Crystal & Symmetry & measured & Theory & Remark & Result \\
\hline
monoclinic TlLa(SeO$_3$)$_2$ & C2/c & - & r²SCAN & - & energy above the convex hull 15 meV atom⁻¹; cohesive energy per atom 4.50 eV atom⁻¹; crystal density 5.60 g cm⁻³; ΔE$_f$ with SOC -1.670 eV atom⁻¹ \\
cubic Fr$_2$AgFeF$_6$ & Fm-3m & - & r2SCAN+U & - & energy above the convex hull 0.0 meV atom⁻¹; crystal density 6.71 g cm⁻³; ΔE$_f$ with SOC -2.546 eV atom⁻¹ \\
ErSm2K3O6 & C2/m & - & r²SCAN & 4f levels left out & energy above the convex hull 5 meV atom⁻¹; crystal density 5.69 g cm⁻³ \\
Cu2CoMn3(PO4)6 & P1 & - & r2SCAN+U & - & energy above the convex hull 55 meV atom⁻¹; crystal density 3.65 g cm⁻³ \\
SrMn2AsP & I4mm & - & r²SCAN & - & energy above the convex hull 6 meV atom⁻¹; cohesive energy per atom 3.86 eV atom⁻¹; crystal density 4.85 g cm⁻³ \\
monoclinic rubidium bichromate & P2$_1$/c & density = 3.2 g/cm³ (monoclinic) & r²SCAN & - & energy above the convex hull 0.0 meV atom⁻¹; cohesive energy per atom 4.61 eV atom⁻¹; crystal density 3.22 g cm⁻³ \\
tetragonal Eu$_2$ZnO$_2$BrCl & I4mm & - & r²SCAN & - & energy above the convex hull 104 meV atom⁻¹; cohesive energy per atom 4.44 eV atom⁻¹; crystal density 6.56 g cm⁻³ \\
beta-barium fluorozirconate & - & - & r²SCAN & - & energy above the convex hull 9 meV atom⁻¹; cohesive energy per atom 5.79 eV atom⁻¹; crystal density 4.74 g cm⁻³ \\